| Formula | Space group | System | Functional | Result | experiment |
|---|---|---|---|---|---|
| TlZnAsS₃ | Cmce, no. 64 | (001) surface | HSE06, with the vacuum from r2SCAN+rVV10 | surface ionisation energy by HSE06 5.13 eV; surface electron affinity by HSE06 at the most stable face 2.55 eV | - |
| BeGaPTe | P3m1 | (11-20) surface | HSE06, with the vacuum from r2SCAN+rVV10 | surface ionisation energy by HSE06 5.43 eV; surface electron affinity by HSE06 3.54 eV | - |
| c-BAs | - | (110) surface | HSE06, with the vacuum from r2SCAN+rVV10 | surface ionisation energy by HSE06 5.40 eV; surface electron affinity by HSE06 at the most stable face 3.60 eV | - |
| monoclinic GaTe | C2/m, no. 12 | (201̄) surface | HSE06, with the vacuum from r2SCAN+rVV10 | surface ionisation energy by HSE06 4.91 eV; surface electron affinity by HSE06 at the most stable face 3.39 eV | GaTe (C2/m): surface ionisation energy = 4.95 eV |